Calculated properties

Q: What does HSE06 give for the vacancy-O pair (VP–OP) in indium monophosphide (remark: the host may rearrange around O_P–v_P(0))?
A: The metastable (1+/0) defect level above the top of the valence band is 0.68 eV and the metastable (1+/0) defect level below the bottom of the conduction band is 0.67 eV.

Task: estimate the r²SCAN + SOC result for C8H8ClNO [Cc].
Answer: VB spin splitting 0.00 meV and conduction-band spin splitting Δc 0.00 meV

Task: estimate the r²SCAN+rVV10, against HSE06's band edges result for an interstitial Ni atom (Ni(i)) in Ag3Hg2In3Te8 [P-4].
Answer: donor depth below Ec 0.19 eV and deepest defect level measured from the nearest band edge 0.19 eV

Task: estimate the r²SCAN result for Cd2ZnS3 [Imm2] (remark: without LO-TO splitting).
Answer: ω_max(Γ) 313 cm^-1

Task: estimate the HSE06 result for BeCu2GeS4 [I-4].
Answer: strong optical absorption onset E_onset at 10 μm⁻¹ 3.132 eV, reflectance R at λ = 589 nm 20.51 %, optical constant n at 589 nm 2.656, optical constant k at λ = 589 nm 0.000, optical constant n at 193 nm 2.852 and optical constant k at λ = 193 nm 1.412

Q: What does PBEsol give for wolframite-type scandium orthotantalate [P2/c] (under biaxial strain of -0.75% in the (010) plane)?
A: The lowest zone-center optical phonon frequency (negative if imaginary) is 113.8 cm^-1.

Q: What does r²SCAN give for Nb2Co3Rh3 [Pmmm]?
A: The mean-field critical temperature is 543 K, the Weiss constant θ is 519 K and the magnon bandwidth W is 480 meV.

Task: estimate the r²SCAN+U result for RbTlPuCl6 [Cc].
Answer: average QTAIM charge of Rb 0.89 e, average QTAIM charge of Tl 0.81 e, average QTAIM charge of Pu 2.28 e and average QTAIM charge of Cl -0.66 e